Simulation summary

Crystal & Symmetry & Functional & Result \\
\hline
Sc5Zn24 & I-43m & DFT-r2SCAN & absorptive part of the interband relative permittivity at 3 eV 15; absorptive part of the interband relative permittivity at 5 eV 7.7 \\
Sc3Zn9Al2 & Immm & DFT-r2SCAN & absorptive part of the interband relative permittivity at 0.5 eV 71; absorptive part of the interband relative permittivity at 0.75 eV 61; absorptive part of the interband relative permittivity at 1 eV 42; absorptive part of the interband relative permittivity at 1.25 eV 30; absorptive part of the interband relative permittivity at 1.5 eV 25; absorptive part of the interband relative permittivity at 2 eV 19 \\
Pd4GeSi3 & Pm & DFT-r2SCAN & absorptive part of the interband relative permittivity at 3 eV 14; absorptive part of the interband relative permittivity at 5 eV 9.1 \\
V2MnCoIr2Al2 & P-4m2 & DFT-r2SCAN & absorptive part of the interband relative permittivity at 3 eV 23; absorptive part of the interband relative permittivity at 5 eV 10 \\
Sr5CaAs4 & Immm & r2SCAN+rVV10 & absorptive part of the interband relative permittivity at 3 eV 8.5; absorptive part of the interband relative permittivity at 5 eV 5.6 \\
Ta2Cu3Ge & P6_3/mmc & DFT-r2SCAN & absorptive part of the interband relative permittivity at 3 eV 13; absorptive part of the interband relative permittivity at 5 eV 11 \\
SrAgIn3 & I4mm & DFT-r2SCAN & absorptive part of the interband relative permittivity at 0.5 eV 22; absorptive part of the interband relative permittivity at 0.75 eV 20; absorptive part of the interband relative permittivity at 1 eV 20; absorptive part of the interband relative permittivity at 1.25 eV 22; absorptive part of the interband relative permittivity at 1.5 eV 33; absorptive part of the interband relative permittivity at 2 eV 17 \\
Hf4ZnC3 & P6_3/mmc & DFT-r2SCAN & absorptive part of the interband relative permittivity at 0.5 eV 33; absorptive part of the interband relative permittivity at 0.75 eV 39; absorptive part of the interband relative permittivity at 1 eV 40; absorptive part of the interband relative permittivity at 1.25 eV 26; absorptive part of the interband relative permittivity at 1.5 eV 21; absorptive part of the interband relative permittivity at 2 eV 10 \\
Cu8Zn2Al & Immm & DFT-r2SCAN & absorptive part of the interband relative permittivity at 0.5 eV 94; absorptive part of the interband relative permittivity at 0.75 eV 41; absorptive part of the interband relative permittivity at 1 eV 18; absorptive part of the interband relative permittivity at 1.25 eV 8.9; absorptive part of the interband relative permittivity at 1.5 eV 5.9; absorptive part of the interband relative permittivity at 2 eV 4.1 \\
YHfB4 & P6/mmm & DFT-r2SCAN & absorptive part of the interband relative permittivity at 0.5 eV 17; absorptive part of the interband relative permittivity at 0.75 eV 5.8; absorptive part of the interband relative permittivity at 1 eV 2.0; absorptive part of the interband relative permittivity at 1.25 eV 2.3; absorptive part of the interband relative permittivity at 1.5 eV 4.0; absorptive part of the interband relative permittivity at 2 eV 9.0 \\
Ti5WC6 & C2/m & DFT-r2SCAN & absorptive part of the interband relative permittivity at 0.5 eV 34; absorptive part of the interband relative permittivity at 0.75 eV 17; absorptive part of the interband relative permittivity at 1 eV 11; absorptive part of the interband relative permittivity at 1.25 eV 9.6; absorptive part of the interband relative permittivity at 1.5 eV 9.5; absorptive part of the interband relative permittivity at 2 eV 11 \\
Sc6Au5Ga & Cmmm & DFT-r2SCAN & absorptive part of the interband relative permittivity at 0.5 eV 89; absorptive part of the interband relative permittivity at 0.75 eV 43; absorptive part of the interband relative permittivity at 1 eV 18; absorptive part of the interband relative permittivity at 1.25 eV 13; absorptive part of the interband relative permittivity at 1.5 eV 11; absorptive part of the interband relative permittivity at 2 eV 9.2 \\